Within DFT (PBEsol), trigonal C2Hf3In2Ti (P3m1) is found to have a phonon-limited resistivity at 300 K along the best direction of 8.88 μΩ cm, a ratio of the highest to the lowest resistivity by direction of 5.36, a phonon-limited resistivity at 77 K by Ziman's formula of 1.70 μΩ cm, a rise of the phonon-limited resistivity with temperature at 300 K of 0.393 % per K, a Drude lifetime of the electrons at 300 K of 26.9 fs and a plasma energy in PBEsol of 3.86 eV. monoclinic At5Ba5Bi (C2/m) was studied in r2SCAN+rVV10, where its resistivity times mean free path along worst axis equals 56.1 ×10⁻¹⁶ Ω m². Within r2SCAN meta-GGA, tetragonal lanthanum oxyhydride (P4/nmm) (at 300 K) is found to have a frequency below which heat is carried (50%) of 58 cm-1 and a frequency below which heat is carried (90%) of 106 cm-1. rhombohedral Mo3NiSe8 (R-3) was studied in HSE06 hybrid DFT (remark: doubtful), where its net magnetic moment equals 0.33 μB/atom. Within r2SCAN+rVV10, tetragonal Sr2TiO4(001) covered by tetragonal SrO2(001) is found to have a work of separation of 0.52 J/m², a shortest distance across of 2.57 Å and an interface dipole of 0.33 eV. Within an optimally tuned hybrid (PBE-based), Li4Lu7HfTa4O23N (P1) is found to have a tuned share of exact exchange at short range of 21.9 % and a spread of the Wannier function that it's tuned on of 1.70 Å². tetragonal CuMg30O32Sr (P4/mmm) was studied in r2SCAN+U, where its field gradient Vzz (Sr) equals 4.85 ×10²¹ V/m², its field gradient's asymmetry (Sr) equals 0.00, its quadrupole coupling size (Sr) equals 35.8 MHz, its highest NQR line (Sr) equals 5.97 MHz, its field gradient Vzz (Cu) equals 18.2 ×10²¹ V/m² and its field gradient's asymmetry (Cu) equals 0.00. Within DFT (PBEsol), monoclinic CsH5K4 (C2/m) is found to have a mean electron effective mass of 0.56 m_e. Within LAK, monoclinic N2Ra (C2/c) is found to have a density of states within about 0.4 eV of the Fermi level of 0.591 states/eV per atom. Within HSE06 hybrid DFT, triclinic C12H12N2O5 (P-1) is found to have a theoretical least direct gap of 3.63 eV and a theoretical band gap with spin-orbit coupling of 3.49 eV. tetragonal Cd2SSe (P-4m2) was studied in DD-r2SCANH, where its theoretical band gap equals 1.94 eV. orthorhombic CdSe4Zn3 (Pmn21) (temperature: 600, bands: hse06, carriers: holes, doping: 19) was studied in strained cells' stresses (r2SCAN), where its longitudinal modulus, as AMSET was given it equals 94 GPa. NaLiH2 (R-3m) was studied in r2SCAN meta-GGA, where its formation energy equals -0.33 eV/atom. hexagonal Al3Sc3Si2Zn (P-62m) was studied in r2SCAN meta-GGA, where its quadrupole coupling size (Zn) equals 5.87 MHz, its highest NQR line (Zn) equals 1.76 MHz, its field gradient Vzz (Al) equals 0.31 ×10²¹ V/m², its field gradient's asymmetry (Al) equals 0.53, its quadrupole coupling size (Al) equals 1.10 MHz and its highest NQR line (Al) equals 0.314 MHz. GaV2O5 (C2/c) was studied in r2SCAN+U, where its formation energy equals -2.29 eV/atom. A defect pair of a substitutional gold atom and the silicon self-interstitial in diamond cubic silicon was studied in HSE06 hybrid DFT (remark: Au_Si–Si_i(+1) has rearranged away from the named sites; shallow levels aren't counted), where its highest stable charge equals 1 e. monoclinic Na3Tb2Te6Y (C2/m) was studied in r2SCAN+rVV10, where its formation energy equals -1.58 eV/atom. cubic dysprosium titanate (Fd-3m) was studied in r2SCAN meta-GGA, where its nearest neighbours (Ti–O) equals 1.96 Å and its nearest neighbours (Dy–O) equals 2.18 Å. As on Si's site in BeSiP2 (I-42d) was studied in r2SCAN with HSE06 band edges, where its zero phonon line (hole capture at charge 0) equals 1.50 eV, its relaxation energy (hole capture at charge 0) equals 0.15 eV, its mean phonon energy (hole capture at charge 0) equals 45 meV, its lower bound on the Huang Rhys factor (hole capture at charge 0) equals 3.3, its classical barrier to nonradiative capture (hole capture at charge 0) equals 3.09 eV and its emission peak if radiative (hole capture at charge 0) equals 1.35 eV. Within r2SCAN meta-GGA, monoclinic IrLi3Mg2O6 (C2/m) is found to have a net magnetic moment of 0.00 μB/atom. Ag5NiCl12 (C2/m) was studied in r2SCAN+U+rVV10, where its energy above hull equals 39 meV/atom and its density equals 4.16 g/cm³. Within DFT (PBEsol), the (101) surface of tetragonal germanium (P42/mnm) (9.7 Å film, hydrogen-capped) is found to have a surface ionization energy of 5.03 eV. Within MACE-MPA-0 (machine-learned potential), RuPtGaAl (F-43m) is found to have a longitudinal speed of sound in a polycrystal of 5.109 km/s, a transverse speed of sound in a polycrystal of 2.280 km/s and an elastic Debye temperature of 318.0 K. Within r2SCAN+rVV10 shifted to the HSE06 gap, triclinic C6H2O2Cl4·3H2O (P-1) is found to have a refractive index at long wavelengths of 1.77, an electronic permittivity of 3.14, a refractive index at 589 nm of 1.82, a birefringence at long wavelengths of 0.345, a birefringence at 589 nm of 0.387 and a Abbe number of 25.